Computed values

Formula; Symmetry; Method; Result
La₂GaSbO₇; Imma, No. 74; r2SCAN meta-GGA; "electron polaron coupling constant α 1.73; electron polaron binding energy 106 meV; electron-polaron mass m_pol 0.51 mₑ; average LO phonon energy 60 meV"
ZrMoO₅ (zirconium molybdenum oxide); C2/c, No. 15; r2SCAN meta-GGA; "electron polaron coupling constant α 4.85; electron polaron binding energy 270 meV; average LO phonon energy 51 meV"
MgZn₃S₄ (magnesium zinc sulfide); Pm, No. 6; r2SCAN meta-GGA; "electron polaron coupling constant α 0.627; electron polaron binding energy 28 meV; electron-polaron mass m_pol 0.24 mₑ; Frohlich coupling strength for holes 1.40; hole-polaron binding energy E_b 63 meV; polaronic hole mass 1.5 mₑ"
La₄Al₆O₁₅ (lanthanum aluminum oxide); C2/c, No. 15; r2SCAN meta-GGA; "electron polaron coupling constant α 3.05; electron polaron binding energy 164 meV; electron-polaron mass m_pol 1.1 mₑ; average LO phonon energy 52 meV"